{"compound": "Co2PdTa4Se12", "space_group": "C2/m", "method": "r²SCAN+rVV10", "interlayer slip barrier per unit area [meV/Å²]": 3.58, "sliding barrier ΔE_slide (larger value if there are two inequivalent gaps) [meV/Å²]": 3.58}
{"compound": "SbSeBr", "space_group": "P321", "method": "r²SCAN+D4", "interlayer slip barrier per unit area [meV/Å²]": 0.32, "sliding barrier ΔE_slide (larger value if there are two inequivalent gaps) [meV/Å²]": 0.33}